a-ZrO2 covered by crystalline MoW, interfacial oxygen 2 nm⁻² | r2SCAN with HSE06 band edges (remark: a learned potential made the glass; doubtful) | Schottky barrier to the valence band 3.785 eV
a-Al2O3 covered by MnTi | r2SCAN with HSE06 band edges (remark: a learned potential made the glass; doubtful) | Schottky barrier to the valence band 4.748 eV
crystalline V3TiN4 on amorphous ZrO2 with 7 O/nm² between them | r2SCAN with HSE06 band edges (remark: a learned potential made the glass; doubtful) | Schottky barrier to the valence band 3.733 eV
cubic FeNi3(111) on a rhombohedral Ge4As2Te7(0001) substrate | r2SCAN+rVV10 with HSE06 band edges (remark: this method failed a lab check: a barrier's change between two metals on one substrate) | Schottky barrier to the valence band 0.10 eV
a-HfSiO4 covered by crystalline TaZr, interfacial oxygen 7 nm⁻² | r2SCAN with HSE06 band edges (remark: a learned potential made the glass; doubtful) | Schottky barrier to the valence band 4.858 eV
a-HfSiO4 covered by largely disordered lanthanum, interfacial oxygen 2 nm⁻² | r2SCAN with HSE06 band edges (remark: a learned potential made the glass; doubtful) | Schottky barrier to the valence band 5.204 eV
a-HfO2 covered by crystalline Zr3MoN4, interfacial oxygen 2 nm⁻² | r2SCAN with HSE06 band edges (remark: a learned potential made the glass; doubtful) | Schottky barrier to the valence band 3.881 eV
a-HfO2 covered by SbSc | r2SCAN with HSE06 band edges (remark: a learned potential made the glass; doubtful) | Schottky barrier to the valence band 4.56 eV